Calculated properties

Calculations on SiWCN (P3m1, trigonal) with r²SCAN yield a unit-cell volume (Z = 1) of 43.43 Å³. Calculations on Ge3Se4 (R-3m, rhombohedral) with r2SCAN+D3 yield a conventional cell volume (hexagonal axes, 21 atoms) of 462.6 Å³ and a volume per atom of 22.03 Å³. Calculations on TaSnSe4 (P2/m) with r2SCAN+D3(BJ) yield a unit cell volume (Z = 1) of 150.4 Å³. Calculations on Na3Mg2NbO6 (C2/m) with r²SCAN yield a unit-cell volume (24 atoms) of 260.6 Å³. Calculations on thallium yttrium bromide (Tl3YBr6) (P21/c, monoclinic) with r2SCAN+rVV10 yield a cell volume of 689.4 Å³ and a number of atoms in the cell of 20. With r2SCAN+D3(BJ), we obtain for strontium triarsenide (SrAs3) (C2/m, monoclinic) a unit cell volume of 405.7 Å³, a number of atoms in the cell of 16 and a volume per atom of 25.36 Å³. Calculations on InCr2BS6 (R-3, rhombohedral) with r2SCAN+rVV10 yield a volume of the conventional unit cell (hexagonal axes) of 1094 Å³ and a number of formula units Z of 6. Calculations on Cs2WO(O2)F4 (Cmc21, orthorhombic) with r2SCAN+rVV10 yield a volume of the conventional unit cell of 752.0 Å³ and a number of atoms in the cell of 40. With r²SCAN, we obtain for Ba2ZnSbO6 (Fm-3m) a volume of the conventional unit cell (40 atoms) of 550.8 Å³ and a volume per atom of 13.77 Å³. Calculations on CS14 (R-3m, rhombohedral) with rVV10 yield a conventional cell volume (hexagonal axes) of 1143 Å³, a number of formula units Z of 3 and a volume per atom of 25.40 Å³. With mBEEF, we obtain for Zr6WPd (I4/mmm) a volume of the unit cell (Z = 2) of 327.5 Å³. With r²SCAN, we obtain for Cu2CdO2 (I41/amd) a cell volume (Z = 4) of 257.2 Å³. With r2SCAN+D3, we obtain for L12 ErPt3 a cell volume V (Z = 1) of 66.20 Å³ and a volume per atom of 16.55 Å³. Calculations on V2Se3SH2 (Pm, monoclinic) with r2SCAN+D3(BJ) yield a unit cell volume of 115.8 Å³ and a number of atoms in the cell of 8. With r²SCAN, we obtain for copper chromium selenide (Cu4CrSe4) (I-42m, tetragonal) a conventional cell volume (18 atoms) of 349.4 Å³. Calculations on C15 NbCo2 (Fd-3m, cubic) with PET-OMat-S (machine-learned potential) yield a volume of the unit cell (Z = 8) of 303.5 Å³. With r2SCAN+rVV10, we obtain for Ta3SBr6Cl (P3m1, trigonal) a unit cell volume (Z = 1) of 270.9 Å³. With rigid-ion Morse (force field), we obtain for zirconium silicate (ZrSiO4) (C2, monoclinic) a conventional cell volume of 584.2 Å³, a number of atoms in the cell of 24 and a volume per atom of 24.34 Å³. Calculations on Lu2Si2O7 (C2/m) with PET-OMat-S (machine-learned potential) yield a cell volume V (22 atoms) of 279.2 Å³. Calculations on BaBi (P-6m2) with GGA-PBEsol yield a volume of the conventional unit cell of 176.3 Å³ and a number of atoms in the cell of 4. With rigid-ion Morse (force field), we obtain for ramsdellite-type titanium dioxide a conventional cell volume of 136.4 Å³ and a number of formula units Z of 4. With SevenNet-l3i5 (machine-learned potential), we obtain for Ba2ZrTiO6 (I4/mmm) a unit cell volume (20 atoms) of 284.0 Å³. With GGA-PBEsol, we obtain for Sn7Sb2Te2 (R-3m, rhombohedral) a cell volume (hexagonal axes) of 962.3 Å³ and a number of formula units Z of 3. With PET-OMat-S (machine-learned potential), we obtain for tin niobium hydride (SnNbH4) (R-3m, rhombohedral) a cell volume (hexagonal axes, 18 atoms) of 164.4 Å³.